Formula	Symmetry	Method	Result
weissbergite (TlSbS2)	P-1	r2SCAN	unit-cell volume (Z = 4) 447.4 Å³
CuAlTi2	P4mm	PBEsol	volume of the conventional unit cell 59.41 Å³; number of formula units Z 1
NbTaSi	P3m1	r2SCAN	unit cell volume (3 atoms) 52.88 Å³; volume per atom 17.63 Å³
W4Ta	R-3m	r2SCAN	unit cell volume (hexagonal axes) 243.5 Å³; number of atoms in the cell 15
MoPBr	P-6m2	LDA	cell volume 105.8 Å³; number of atoms in the cell 6
ordered ZnS0.125Se0.875	P3m1	r2SCAN	unit-cell volume 357.6 Å³; number of atoms in the cell 16
LiGaSiO4	C2/m	PBEsol	unit cell volume 264.7 Å³; number of atoms in the cell 28; volume per atom 9.454 Å³
Pt2PdCo2	C2/m	PBEsol	unit cell volume (Z = 2) 132.5 Å³; volume per atom 13.25 Å³
Ni2PdPtSi2	P4mm	rev-vdW-DF2	volume of the unit cell (6 atoms) 76.57 Å³; volume per atom 12.76 Å³
TeAsBr	P63mc	rVV10	volume of the conventional unit cell (Z = 2) 178.0 Å³
ordered GaAs0.5Sb0.5	P3m1	PBE	unit cell volume (4 atoms) 107.8 Å³; volume per atom 26.94 Å³
Al3In2As3Sb2	Imm2	r2SCAN	unit-cell volume 550.0 Å³; number of atoms in the cell 20
NiGeO2	P21/c	r2SCAN+U	unit cell volume 216.6 Å³; number of formula units Z 4
FeTiLa2O6	P4/mmm	PET-OMat-S (machine-learned potential)	unit-cell volume 122.1 Å³; number of atoms in the cell 10; volume per atom 12.21 Å³
MoVLaBaO6	F-43m	r2SCAN	unit cell volume 504.8 Å³; number of formula units Z 4
CdZn5S4Se2	P3m1	PBEsol	unit cell volume 253.1 Å³; number of atoms in the cell 12
SnInPd5Ni	Amm2	r2SCAN	conventional cell volume 248.9 Å³; number of atoms in the cell 16
K2As2Se3S	P1	r2SCAN+rVV10	volume of the conventional unit cell 237.4 Å³; number of formula units Z 1; volume per atom 29.67 Å³
germanium selenide	Pm-3m	r2SCAN	conventional cell volume 41.43 Å³; number of atoms in the cell 2
Rb2Au2Pb	C2/c	r2SCAN	volume of the conventional unit cell (20 atoms) 666.2 Å³
Pd2Te	P6_3/mmc	MS0	unit cell volume (6 atoms) 113.3 Å³; volume per atom 18.89 Å³
D019 Fe3Ge	P6_3/mmc	r2SCAN	volume of the conventional unit cell 98.10 Å³; number of atoms in the cell 8
Co2HoGe2	I4/mmm	PBEsol	cell volume 150.9 Å³; number of atoms in the cell 10; volume per atom 15.09 Å³
GaInP2	P3m1	GFN1-xTB (tight binding)	unit cell volume 193.1 Å³; number of formula units Z 2
Al4PtNi3	Pmmm	PET-OMat-S (machine-learned potential)	unit-cell volume 102.3 Å³; number of atoms in the cell 8
InAg6Sr2	P-3m1	revTPSS	conventional cell volume (Z = 1) 202.0 Å³
Mn4Bi2Se7	R3m	r2SCAN+rVV10	unit cell volume (hexagonal axes) 903.2 Å³; number of formula units Z 3
Ta7Mo5	P4/mmm	r2SCAN	volume of the unit cell 202.3 Å³; number of formula units Z 1
Sc2Ba2O5	Pnma	r2SCAN	conventional cell volume 587.2 Å³; number of atoms in the cell 36; volume per atom 16.31 Å³
ZnRbP	P6_3/mmc	HSE06	unit-cell volume 159.4 Å³; number of atoms in the cell 6; volume per atom 26.57 Å³
NiTe5	P2/m	PBEsol	cell volume V (Z = 1) 161.4 Å³; volume per atom 26.90 Å³
ScSiSe3	R-3	r2SCAN+rVV10	conventional cell volume (hexagonal axes) 729.3 Å³; number of atoms in the cell 30